Computed values

Crystal & Symmetry & Functional & Unit cell volume [Å³] & Number of atoms in the cell \\
\hline
ScTiAl6 & P4/mmm & r2SCAN & 130.0 & 8 \\